First-principles data

A15 trimolybdenum silicide (space group Pm3̄n), (210) slab by r²SCAN+rVV10 → vacuum work function 4.5 eV